DFT results

## In4Se3S (P3m1)
PBE+D3(BJ) results
cell volume (8 atoms): 229.7 Å³

## K5NaTe3 (P-62m)
DFT (PBE) results
cell volume (Z = 1): 405.6 Å³
volume per atom: 45.06 Å³

## Li2AgAl3Te6 (P31m)
HSE06 hybrid DFT results
volume of the conventional unit cell: 318.6 Å³
number of formula units Z: 1

## CdPb2I6 (P3m1)
PBE+D3(BJ) results
cell volume (Z = 1): 354.8 Å³

## WPbSe4 (I4_1/a)
DFT (PBEsol) results
volume of the conventional unit cell (24 atoms): 669.1 Å³
volume per atom: 27.88 Å³

## ZnMgSe2 (Cm)
SevenNet-0 (machine-learned potential) results
unit-cell volume: 405.2 Å³
number of atoms in the cell: 16
volume per atom: 25.33 Å³

## TcO5S (Pna2_1)
r2SCAN meta-GGA results
unit cell volume: 372.4 Å³
number of atoms in the cell: 28

## Ta6C5 (C2/m)
PET-OMat-S (machine-learned potential) results
unit cell volume: 266.8 Å³
number of formula units Z: 2

## CuLaOS (P4/nmm)
revPBE+D3 results
volume of the conventional unit cell: 129.4 Å³
number of formula units Z: 2
volume per atom: 16.17 Å³

## CdEu2Si3 (Fddd)
PBE+U results
volume of the unit cell: 2306 Å³
number of formula units Z: 16
volume per atom: 24.02 Å³

## Ga4CuAg (P4/mmm)
HSE12s results
volume of the unit cell (Z = 1): 107.9 Å³
volume per atom: 17.99 Å³

## LiLa2FeO6 (R-3)
DFT (PBEsol) results
remark: not the ground state
unit cell volume (hexagonal axes): 328.8 Å³
number of atoms in the cell: 30

## pyrite-type PtSb2
DFT-LDA results
volume of the unit cell: 264.8 Å³
number of formula units Z: 4

## GaCoIr2 (Fm-3m)
r2SCAN meta-GGA results
cell volume (Z = 4): 213.3 Å³

## NbS2F2 (P-1)
r2SCAN meta-GGA results
unit cell volume (10 atoms): 174.7 Å³

## Ni2CoSc3Y3 (P-62m)
r2SCAN meta-GGA results
unit cell volume: 188.8 Å³
number of formula units Z: 1

## BiTlS2 (R-3m)
DFT (PBEsol) results
cell volume (hexagonal axes): 313.7 Å³
number of formula units Z: 3

## GaAlBaTe4 (P-42m)
r2SCAN meta-GGA results
unit cell volume (14 atoms): 503.1 Å³

## CsCl-type RhTi
DFT (PBEsol) results
unit-cell volume (2 atoms): 29.14 Å³
volume per atom: 14.57 Å³

## InGa3Te2S2 (Cm)
PET-OMAD-S+D3(BJ) (machine-learned potential) results
conventional cell volume: 396.1 Å³
number of atoms in the cell: 16
volume per atom: 24.76 Å³

## Ta2Ti2S6TeSe (Cm)
PET-OMAD-S (machine-learned potential) results
unit cell volume: 482.5 Å³
number of formula units Z: 2
volume per atom: 20.10 Å³

## TaHfYO6 (Pc)
r2SCAN meta-GGA results
unit cell volume: 218.5 Å³
number of atoms in the cell: 18
volume per atom: 12.14 Å³

## Sc2GeO4 (R-3m)
DFT (PBEsol) results
unit cell volume (hexagonal axes, 21 atoms): 277.6 Å³

## Fe6As2P (Amm2)
r2SCAN meta-GGA results
unit-cell volume (Z = 2): 227.2 Å³
volume per atom: 12.62 Å³

## rock-salt YSb
BLYP results
unit cell volume (Z = 4): 252.3 Å³
volume per atom: 31.54 Å³

## zinc-blende AlP (F-43m)
DFT (PBE) results
unit-cell volume (Z = 4): 167.5 Å³

## PaTe2I2 (C2/m)
r2SCAN+rVV10 results
volume of the conventional unit cell: 762.8 Å³
number of formula units Z: 4

## NaKSiF6 (R3)
r2SCAN meta-GGA results
unit-cell volume (hexagonal axes): 372.6 Å³
number of formula units Z: 3
volume per atom: 13.80 Å³

## LuFe4Hf3O12 (P1)
r2SCAN+U results
cell volume V: 227.6 Å³
number of formula units Z: 1
volume per atom: 11.38 Å³

## Al7Ni3 (Im-3m)
r2SCAN meta-GGA results
cell volume: 574.0 Å³
number of atoms in the cell: 40
volume per atom: 14.35 Å³

## HfY5P6 (C2/m)
r2SCAN meta-GGA results
unit cell volume (24 atoms): 524.9 Å³
volume per atom: 21.87 Å³

## RbAsCl6 (F-43m)
r2SCAN+rVV10 results
unit cell volume (32 atoms): 925.4 Å³